DFT results

With DFT-r2SCAN, we obtain for ZrAuZn (No. 194) an elastic stiffness C11 of 254 GPa, an elastic stiffness C12 of 97.4 GPa, an elastic stiffness C13 of 86.5 GPa, an elastic stiffness C33 of 172 GPa and an elastic stiffness C44 of 30.9 GPa. Calculations on LaRh$_2$In$_5$ (No. 71) with DFT-r2SCAN yield an elastic stiffness C11 of 106 GPa, an elastic stiffness C12 of 78.8 GPa, an elastic stiffness C13 of 52.1 GPa, an elastic stiffness C22 of 130 GPa, an elastic stiffness C23 of 88.7 GPa and an elastic stiffness C33 of 101 GPa. With DFT-r2SCAN, we obtain for ZrNb2AlB8 (P6/mmm) an elastic stiffness C11 of 578 GPa, an elastic stiffness C12 of 54.9 GPa, an elastic stiffness C13 of 139 GPa, an elastic stiffness C33 of 375 GPa and an elastic stiffness C44 of 127 GPa. With DFT-r2SCAN, we obtain for BaSO$_4$ (No. 14) an elastic stiffness C46 of -1.7 GPa. Calculations on Ca2Zn3Ga4Al (P-4m2) with DFT-r2SCAN yield an elastic stiffness C11 of 123 GPa, an elastic stiffness C12 of 22.9 GPa, an elastic stiffness C13 of 47.6 GPa, an elastic stiffness C33 of 129 GPa, an elastic stiffness C44 of 46.4 GPa and an elastic stiffness C66 of 39.5 GPa. Calculations on Tb$_3$FeB$_7$ (No. 63) with DFT-r2SCAN yield an elastic stiffness C11 of 337 GPa, an elastic stiffness C12 of 85.0 GPa, an elastic stiffness C13 of 85.3 GPa, an elastic stiffness C22 of 327 GPa, an elastic stiffness C23 of 82.5 GPa and an elastic stiffness C33 of 351 GPa. Calculations on Li2ZnI4 (Pnma) with r2SCAN+rVV10 yield an elastic stiffness C11 of 31.3 GPa, an elastic stiffness C12 of 11.9 GPa, an elastic stiffness C13 of 10.0 GPa, an elastic stiffness C22 of 30.3 GPa, an elastic stiffness C23 of 9.4 GPa and an elastic stiffness C33 of 45.7 GPa. Calculations on NiBi$_3$ (No. 62) with r2SCAN+rVV10 yield an elastic stiffness C44 of 18.1 GPa and an elastic stiffness C55 of 13.3 GPa. With r2SCAN+rVV10, we obtain for Sc$_4$BiSb$_2$Te (No. 10) an elastic stiffness C44 of 56.6 GPa, an elastic stiffness C55 of 56.8 GPa, an elastic stiffness C66 of 43.3 GPa, an elastic stiffness C15 of -19.4 GPa, an elastic stiffness C25 of 19.3 GPa and an elastic stiffness C35 of -0.3 GPa. Calculations on LaAuSnTe3 (P21/m) with r2SCAN+rVV10 yield an elastic stiffness C44 of 17.2 GPa, an elastic stiffness C55 of 15.9 GPa, an elastic stiffness C66 of 41.3 GPa, an elastic stiffness C15 of -7.3 GPa, an elastic stiffness C25 of -3.1 GPa and an elastic stiffness C35 of -10.7 GPa. Calculations on Y$_2$ZrPd$_3$Al$_3$ (No. 38) with DFT-r2SCAN yield an elastic stiffness C11 of 134 GPa, an elastic stiffness C12 of 101 GPa, an elastic stiffness C13 of 104 GPa, an elastic stiffness C22 of 156 GPa, an elastic stiffness C23 of 75.7 GPa and an elastic stiffness C33 of 161 GPa. Calculations on MgAl$_2$Cl$_8$ (No. 15) with r2SCAN+rVV10 yield an elastic stiffness C46 of -3.3 GPa. With DFT-r2SCAN, we obtain for Zr3Ir5 (Cmmm) an elastic stiffness C44 of 139 GPa, an elastic stiffness C55 of 90.5 GPa and an elastic stiffness C66 of 125 GPa. With DFT-r2SCAN, we obtain for Sc$_2$Mn$_3$Fe (No. 63) an elastic stiffness C11 of 177 GPa, an elastic stiffness C12 of 31.4 GPa, an elastic stiffness C13 of 27.0 GPa, an elastic stiffness C22 of 136 GPa, an elastic stiffness C23 of 43.9 GPa and an elastic stiffness C33 of 173 GPa. Calculations on AgH$_2$As$_3$O$_9$ (No. 2) with DFT-r2SCAN yield an elastic stiffness C45 of 2.5 GPa, an elastic stiffness C46 of -3.6 GPa and an elastic stiffness C56 of -5.3 GPa. With DFT-r2SCAN, we obtain for Sr$_3$Pt$_2$Cu$_4$ (No. 12) an elastic stiffness C11 of 95.1 GPa, an elastic stiffness C12 of 51.6 GPa, an elastic stiffness C13 of 40.1 GPa, an elastic stiffness C22 of 120 GPa, an elastic stiffness C23 of 53.8 GPa and an elastic stiffness C33 of 103 GPa.